First-principles data

When Sc₃Mg₃Ag₂ (Pmmm, orthorhombic) is calculated with r²SCAN, the 3d orbital population per Sc atom (occupied states) is 2.0, the occupied Sc 3d band centre relative to E_F is -1.22 eV, the 4d orbital population per Ag atom (occupied states) is 9.8 and the occupied Ag 4d band centre relative to E_F is -5.11 eV.

We ran MACE-MPA-0 (machine-learned potential) on MoPtNi₂ (I-4m2, tetragonal) and found that its E_form is -0.20 eV per atom.

When electrons in the conduction band of CaBi₂O₆ (P-31m, trigonal) is calculated with r²SCAN+SOC, the peak thermoelectric power factor per relaxation time at 300 K is 2.5 ×10¹⁰ W/(m K² s), the peak thermoelectric power factor per relaxation time at 600 K is 6.8 ×10¹⁰ W/(m K² s) and the peak thermoelectric power factor per relaxation time at 900 K is 12 ×10¹⁰ W/(m K² s).

We ran HSE06+SOC on TlScSe2 (R-3m) and found that its undoped a-axis Seebeck coefficient at 600 K is 171 uV/K, its undoped a-axis Seebeck coefficient at 900 K is 72 uV/K, its intrinsic Seebeck coefficient along the c axis at 600 K is 547 uV/K and its intrinsic Seebeck coefficient along the c axis at 900 K is 392 uV/K.

We ran r²SCAN on Hf₂Ga₃ deposited on 6H-SiC (0001) and found that its interface energy per unit area is 1.59 J/m².

We ran r²SCAN on Zr₅ZnSn₃ (P6₃/mcm, hexagonal) and found that its interband part of Im ε(ω) at a photon energy of 3 eV is 14 and its interband part of Im ε(ω) at a photon energy of 5 eV is 11.

We ran PBEsol on CaN₄ (I4₁/amd, tetragonal) and found that its E_form is -0.34 eV per atom.

When Ti₂Ta₃Nb₂ (C2/m, monoclinic) is calculated with r²SCAN (remark: metallic, and in good metals electrons carry most of the heat), the ratio of bulk to shear moduli (K/G) is 3.63, the speed of longitudinal sound waves is 4.55 km/s, the transverse sound velocity is 2.04 km/s, the average elastic wave velocity v_m is 2.30 km/s, the Θ_D is 263 K and the κ_min is 0.70 W/m-K.

We ran r²SCAN+rVV10 with HSE06 band edges on a Hg vacancy (V_Hg) in Cu₂HgSiTe₂Se₂ (C2, monoclinic) (remark: further charges may be stable) and found that its (2-/-) charge transition level above the VBM is 0.12 eV and its (2-/-) charge transition level below the CBM is 0.71 eV.

When CoNi₅Al₂ (I4/mmm, tetragonal) is calculated with HSE06, the calculated energy gap is 0.00 eV.

When V₄Ru₅Ir (C2/m, monoclinic) is calculated with r²SCAN, the shortest V–Ru distance is 2.46 Å and the shortest V–Ir distance is 2.56 Å.

We ran r²SCAN+rVV10 with HSE06 band edges on WSi2N4 on MoSe2 and found that its electron barrier from MoSe₂ into WSi₂N₄ is 0.831 eV.

We ran r²SCAN+rVV10 on CaMgC₂O₆ (10-14)/PbI₂ (0001) [4H polytype] and found that its W_sep is 0.275 J/m², its shortest distance across the interface is 3.40 Å and its potential step due to the interface dipole is 0.181 eV.

When Ca3Co2Te2O12 (P1) is calculated with HSE06, the calculated energy gap is 2.91 eV.

We ran r²SCAN on Ca₄Mg₄Fe₃H₂₂ (P-43m, cubic) and found that its elastic tensor component C11 is 126 GPa, its elastic tensor component C12 is 35.7 GPa and its elastic tensor component C44 is 49.6 GPa.

When Pd8Si2Se (C2/m) is calculated with r²SCAN, the E_form is -0.49 eV per atom.

When B2 NiGa (Pm-3m, cubic) is calculated with r²SCAN, the dimensionless electron–phonon coupling (EPC) strength λ is 0.48, the share of the total EPC constant due to the three lowest-frequency phonon branches is 84 %, the superconducting critical temperature T_c is 0.76 K, the anisotropic superconducting transition temperature is 1.3 K, the McMillan superconducting critical temperature is 0.87 K and the Allen-Dynes superconducting critical temperature is 0.89 K.

We ran r²SCAN on RaPdF₄ (Cmc2₁, orthorhombic) and found that its EFG V_zz (Ra) is 30.6 ×10²¹ V/m² and its EFG asymmetry (Ra) is 0.39.

When the β-(AlₓGa₁₋ₓ)₂O₃ (x = 0.25)/β-Al₁.₅In₀.₂₅Ga₀.₂₅O₃ heterojunction on a (001) β-Ga₂O₃ substrate is calculated with a dielectric-dependent hybrid+SOC (remark: this method failed a lab check: barrier for holes), the hole barrier from β-Al₀.₅Ga₁.₅O₃ into β-Al₁.₅In₀.₂₅Ga₀.₂₅O₃ is 0.299 eV.

We ran r²SCAN with HSE06 band edges on a N-for-O substitution (N_O) in CaSc₂TiO₆ (R3, rhombohedral) (site 9b at 0.02 0.33 0.12) and found that its unpaired electron count at charge +3 is 0.00, its unpaired electron count at charge +2 is 1, its unpaired electron count at charge +1 is 0.00, its unpaired electron count at charge 0 is 1 and its unpaired electron count at charge -1 is 0.00.

When Sr3Sn2N2 (I4/mmm) is calculated with r²SCAN, the elastic tensor component C11 is 87.6 GPa, the elastic tensor component C12 is 30.5 GPa, the elastic tensor component C13 is 32.8 GPa, the elastic tensor component C33 is 128 GPa, the elastic tensor component C44 is 38.7 GPa and the elastic tensor component C66 is 40.8 GPa.

When AmMg₂FeH₈ (P-3m1, trigonal) is calculated with r²SCAN, the net magnetic moment μ is 0.58 μB per atom.

When the graphite/antimonene monolayer junction is calculated with r²SCAN+rVV10, the unrelaxed work of separation W_sep is 0.250 J/m², the interlayer spacing at the contact is 3.68 Å, the work function Φ of the contact is 4.31 eV and the vacuum level shift on adding the 2D layer is 0.326 eV.

We ran r²SCAN on TbNi₄B (P6/mmm, hexagonal) and found that its average Bader volume of Tb is 15.3 Å³, its average Bader volume of Ni is 12.5 Å³ and its average Bader volume of B is 7.7 Å³.